tetragonal TaNbCo4Al6 (I4/mmm), +1% (100) biaxial strain
functional: PET-OMAD-S (machine-learned potential)
lowest optical phonon at the zone centre (negative if imaginary): 113.5 cm⁻¹

tetragonal LaSbTe (I4/mmm)
functional: HSE
computed band gap: 0.00 eV

tetragonal Mg2NiIn2 (I4_1/amd)
functional: r²SCAN
permittivity at 633 nm (ε1): -12
permittivity at 633 nm (ε2): 19

monoclinic Pd3AuIn5Sn3 (Cm)
functional: HSE
computed band gap: 0.00 eV

Cs3PmAc2Se6 (C2/m)
functional: r2SCAN+rVV10
nearest neighbours (Pm–Se): 2.98 Å
nearest neighbours (Ac–Se): 3.12 Å
nearest neighbours (Cs–Se): 3.60 Å

orthorhombic YScCr2B8 (Pmc2_1)
functional: r²SCAN
remark: metallic, and in good metals electrons carry most of the heat
bulk over shear modulus: 0.98
longitudinal sound speed: 10.2 km/s
transverse sound speed: 6.69 km/s
mean sound speed: 7.32 km/s
Debye temperature: 1032 K
minimum lattice thermal conductivity: 2.9 W/(m K)

gamma-CuI (F-43m)
functional: revTPSS
bulk modulus: 43 GPa
measured: bulk modulus 35.5 GPa

orthorhombic Zr2Fe2Al (Immm), ε = +3% along [100], all other strain components zero
functional: GGA-PBEsol
remark: without LO-TO splitting
highest zone-center phonon frequency: 322 cm⁻¹

monoclinic Na2SrMg(PO4)2 (C2/c)
functional: r²SCAN
bulk over shear modulus: 1.59
longitudinal sound speed: 6.82 km/s
transverse sound speed: 3.99 km/s
mean sound speed: 4.42 km/s
Debye temperature: 583 K
minimum lattice thermal conductivity: 1.6 W/(m K)

trigonal ordered Ga0.5Al0.5N (P3m1), Cr_Ga, at the chemical potential limit most favorable to the defect
functional: r2SCAN with HSE06 band edges
formation energy with Fermi level at valence band top (charge +3): -1.42 eV
formation energy with Fermi level at valence band top (charge +2): -1.42 eV
formation energy with Fermi level at valence band top (charge +1): -0.99 eV
formation energy with Fermi level at valence band top (charge 0): 1.70 eV
formation energy with Fermi level at valence band top (charge -1): 5.43 eV
formation energy with Fermi level at valence band top (charge -2): 10.08 eV

orthorhombic VW2Si6 (C222)
functional: r²SCAN
permittivity at 633 nm (ε1): 24
permittivity at 633 nm (ε2): 27

LaYTe2 (R-3m)
functional: HSE
computed band gap: 0.00 eV

Ca2Pd2Si (C2/c)
functional: HSE
computed band gap: 0.00 eV

CaBiO3 (R3), at 300 K
functional: r²SCAN
frequency below which heat is carried (50%): 47 cm-1
frequency below which heat is carried (90%): 104 cm-1

Nb2SnC MAX phase (P63/mmc), neutral Nb vacancy, Nb-rich
functional: r²SCAN
formation energy: 2.50 eV

rhombohedral ordered Ga0.5Al0.5P (R3m), Si_Al
functional: r2SCAN with HSE06 band edges
transition level above valence band (+1/0): 2.21 eV
transition level below conduction band (+1/0): 0.05 eV